{"formula": "monoclinic HfO₂", "case": "yttrium substitutional on hafnium paired with a tungsten substitutional on hafnium", "xc": "PBE0", "pairing energy (W(Hf)•• + Y(Hf)′ → (W(Hf)–Y(Hf))•, positive = bound) [eV]": 0.61, "pairing energy (W(Hf)• + Y(Hf)′ → (W(Hf)–Y(Hf))×, positive = bound) [eV]": 0.35, "pairing energy (W(Hf)× + Y(Hf)′ → (W(Hf)–Y(Hf))′, positive = bound) [eV]": 0.10, "pairing energy (W(Hf)′ + Y(Hf)′ → (W(Hf)–Y(Hf))′′, positive = bound) [eV]": -0.15}
{"formula": "Ra2Os7O18", "sg": "P-1", "xc": "r2SCAN meta-GGA", "Os–O nearest-neighbor distance [Å]": 1.80, "Ra–O nearest-neighbor distance [Å]": 2.76}
{"formula": "I4/mmm In(101) on P6/mmm NbB2(10-11), fit 2", "xc": "r2SCAN+rVV10", "work of separation (WoS) [J/m²]": 1.66, "shortest distance across the interface [Å]": 2.43, "Φ(film) − Φ(substrate) [eV]": -0.421}
{"formula": "trigonal lanthanum yttrium neptunium oxide LaYNpO₆", "sg": "P3̄1c, #163", "xc": "HSE06 hybrid DFT", "calculated minimum direct band gap [eV]": 3.99}
{"formula": "tetragonal ordered In₀.₇₅Al₀.₂₅As₀.₅Sb₀.₅", "sg": "P4̄m2, #115", "xc": "evGW0@r2SCAN", "calculated lowest direct bandgap [eV]": 0.619}
{"formula": "tetragonal intermetallic MgZr₄Rh", "sg": "P4/mmm, #123", "xc": "r2SCAN meta-GGA", "EPC constant λ": 0.45, "partial λ of the lowest three phonon branches relative to λ_tot [%]": 38, "Tc [K]": 0.52, "superconducting Tc from anisotropic theory [K]": 0.64, "superconducting transition temperature from the McMillan formula [K]": 0.63, "Tc (Allen-Dynes) [K]": 0.64}
{"formula": "hexagonal Nb₄C₂AsP", "sg": "P6̄m2, #187", "xc": "r2SCAN meta-GGA", "bare intraband plasma frequency ħω_p [eV]": 5.03, "smallest principal value of unscreened ħω_p [eV]": 4.91, "first (lowest) plasmon energy [eV]": 21.78, "plasmonic FOM (−Re ε/Im ε) at 633 nm": 0.01, "total solar absorptance of an opaque surface [%]": 43, "VLT (10 nm film) [%]": 24}
{"formula": "orthorhombic calcium niobium oxide CaNb₂O₄", "sg": "Pbcm, #57", "case": "vacancy on the oxygen sublattice, 4d site at (0.49, 0.64, 0.25)", "xc": "DD-RSH-CAM", "ZPL position for hole capture by a center of charge -1 [eV]": 1.48, "dFC (hole capture, initial charge state -1) [eV]": 0.29, "avg. phonon energy (h⁺ capture at q = -1) [meV]": 56, "lower limit of the Huang-Rhys parameter for hole capture at q = -1": 5.2, "classical NMP hole-capture barrier (initial charge state -1) [eV]": 1.22, "PL band maximum ħω_max for radiative capture of a VBM hole in charge state -1 [eV]": 1.19}
{"formula": "hexagonal SnFe₄C₂Se", "sg": "P6̄m2, #187", "xc": "WC", "magnetic moment per atom [Bohr magnetons per atom]": 0.57}
{"formula": "HfCrGa2", "sg": "Pnma", "xc": "r2SCAN meta-GGA", "ΔHf [eV atom⁻¹]": -0.36}
{"formula": "monoclinic calcium cobalt chloride CaCo₂Cl₆", "sg": "C2/m, #12", "xc": "r2SCAN+U+rVV10", "convex hull distance ΔE_hull [meV atom⁻¹]": 90, "calculated density [g/cm3]": 2.61}
{"formula": "rhombohedral bismuth nickel aluminum oxide Bi₂NiAlO₆", "sg": "R3, #146", "case": "at 300 kelvin", "xc": "r2SCAN+U", "phonon frequency below which 50% of the heat is carried for a grain size of 100 nm [cm⁻¹]": 57, "phonon frequency below which 90% of the heat is carried for a grain size of 100 nm [cm⁻¹]": 212}